Simulation summary

| Formula | Symmetry | Case | Method | Remark | Result | measured |
|---|---|---|---|---|---|---|
| La₅Tl₂ | #62 | - | r²SCAN | - | energy of formation -0.36 eV per atom | - |
| Ag2Ga5Al5 | C2/m | - | r²SCAN | - | permittivity at 633 nm (ε1) -48; permittivity at 633 nm (ε2) 29 | - |
| RbK₂VO₄ | #121 | - | r²SCAN | - | electron mass (in the ab plane) 2.3 m_e; electron mass (along c) 5.1 m_e | - |
| LaRhGa | #129 | - | r²SCAN | - | reflectance (450 nm) 50 %; reflectance (550 nm) 54 %; reflectance (633 nm) 53 %; reflectance (650 nm) 54 % | - |
| zinc blende cadmium monosulfide | - | uniaxially strained by -1.5% along [111] | GW (G0W0@HSE06) | - | calculated band gap 2.46 eV | unstrained CdS (zincblende, F-43m): band gap = 2.4 eV (300 K, direct) |
| θ-TaN | P-6m2 | dilute Pd solute | r²SCAN | it replaces Ta | heat of solution at saturation 2.81 eV; change of volume 1.0 Å³ per solute atom | - |
| SrNi₂(PO₄)₂·2H₂O | #12 | - | r2SCAN+U | has imaginary modes; without LO-TO splitting | top optical phonon 3704 cm⁻¹ | - |
| Al₄BAs₃Sb₂ | #160 | - | r²SCAN | - | lattice constant a 4.051 Å; lattice constant c 50.03 Å; density 4.113 g/cm³; mean distance to the nearest neighbour 2.413 Å; shortest distance from As to its first shell of neighbours 2.076 Å; longest distance from As to its first shell of neighbours 2.472 Å | - |
| MgNbRuAl | #216 | - | HISS | - | calculated smallest direct gap 1.744 eV | - |
| Ir2Ga5 | C2/c | - | r²SCAN | - | wavelength (dip in reflectance) 520 nm; reflectance (dip in reflectance) 48 % | - |
| Sr₂IrAuN | #123 | - | r²SCAN | - | reflectance (450 nm) 45 %; reflectance (550 nm) 53 %; reflectance (633 nm) 51 %; reflectance (650 nm) 50 % | - |
| Zn₄(P₂S₆)₃ | #12 | N substitutional on S (N_S), Wyckoff position 4i (0.4, 0, 0.12), at the chemical potential limit that most favours the defect | r2SCAN+rVV10 with HSE06 band edges | - | formation energy with Fermi level at valence band top (charge +2) 1.25 eV; formation energy with Fermi level at valence band top (charge +1) 1.03 eV; formation energy with Fermi level at valence band top (charge 0) 2.11 eV; formation energy with Fermi level at valence band top (charge -1) 2.78 eV | - |
| Ga7P3As4 | R3 | Te substituting for As (site 2 of 2), 1 in 8 | MACE-MPA-0 (machine-learned potential) | - | substitution energy 0.16 eV | - |
| GST427 (Ge₄Sb₂Te₇) | #166 | - | r2SCAN+rVV10 shifted to the HSE06 gap | - | calculated onset above band gap 0.05 eV; onset of direct absorption at 10 per μm 1.07 eV; direct absorption at 589 nm 150 per μm; efficiency of an ideal solar cell 0.5 μm thick by direct absorption 15.8 % | - |
| θ-Al2O3 | C2/m | - | r²SCAN | - | band edge's slope at 300 K (valence edge at a fixed lattice) 0.25 meV/K; band edge's zero point shift (valence edge at a fixed lattice) 432 meV; band edge's shift at 300 K (valence edge at a fixed lattice) 461 meV | - |
| Ti₂FeB₆ | #166 | - | r²SCAN | - | lowest optical phonon at the zone centre (negative if imaginary) 197.1 cm⁻¹ | - |